DFT results

CaSc3S4 (Cmmm) by r2SCAN meta-GGA => Ca-site V$_{zz}$ 0.21 ×10²¹ V/m², EFG asymmetry parameter η at the Ca site 0.60, absolute value of the nuclear quadrupole coupling constant of calcium 0.203 MHz, highest NQR transition frequency for Ca 0.042 MHz
Ba2Pt6SiAs (R-3m) by r2SCAN meta-GGA => As-site V$_{zz}$ -1.45 ×10²¹ V/m², EFG asymmetry parameter η at the As site 0.00, absolute value of the nuclear quadrupole coupling constant of arsenic 10.9 MHz, highest NQR transition frequency for As 5.45 MHz
Zr2TaZn (P4/mmm) by r2SCAN meta-GGA => Zr-site V$_{zz}$ 4.52 ×10²¹ V/m², EFG asymmetry parameter η at the Zr site 0.00, absolute value of the nuclear quadrupole coupling constant of zirconium 19.2 MHz, highest NQR transition frequency for Zr 5.77 MHz, Ta-site V$_{zz}$ 21.1 ×10²¹ V/m², EFG asymmetry parameter η at the Ta site 0.00
trigonal Ac$_2$SeS$_2$ (P$\bar{3}$m1, trigonal) by r²SCAN+rVV10 => Ac-site V$_{zz}$ 14.5 ×10²¹ V/m², EFG asymmetry parameter η at the Ac site 0.00, Se-site V$_{zz}$ -4.30 ×10²¹ V/m², EFG asymmetry parameter η at the Se site 0.00, S-site V$_{zz}$ 0.46 ×10²¹ V/m², EFG asymmetry parameter η at the S site 0.00
GeV4S8 (F-43m) by r2SCAN meta-GGA => Ge-site V$_{zz}$ 0.29 ×10²¹ V/m², EFG asymmetry parameter η at the Ge site 0.00, absolute value of the nuclear quadrupole coupling constant of germanium 1.37 MHz, highest NQR transition frequency for Ge 0.228 MHz, V-site V$_{zz}$ -1.99 ×10²¹ V/m², EFG asymmetry parameter η at the V site 0.39
tetragonal Pt$_{12}$In$_3$Ga (P4/mmm, tetragonal) by r2SCAN meta-GGA => Ga-site V$_{zz}$ -0.78 ×10²¹ V/m², EFG asymmetry parameter η at the Ga site 0.00, absolute value of the nuclear quadrupole coupling constant of gallium 3.21 MHz, highest NQR transition frequency for Ga 1.61 MHz
β-zinc molybdenum oxide by r2SCAN meta-GGA => Zn-site V$_{zz}$ 2.39 ×10²¹ V/m², EFG asymmetry parameter η at the Zn site 0.45, absolute value of the nuclear quadrupole coupling constant of zinc 7.06 MHz, highest NQR transition frequency for Zn 2.04 MHz, Mo-site V$_{zz}$ 10.1 ×10²¹ V/m², EFG asymmetry parameter η at the Mo site 0.82
orthorhombic TaCrGe (Pnma, orthorhombic) by r2SCAN meta-GGA => Ta-site V$_{zz}$ 9.05 ×10²¹ V/m², EFG asymmetry parameter η at the Ta site 0.67, absolute value of the nuclear quadrupole coupling constant of tantalum 694 MHz, highest NQR transition frequency for Ta 142 MHz, Cr-site V$_{zz}$ 2.37 ×10²¹ V/m², EFG asymmetry parameter η at the Cr site 0.22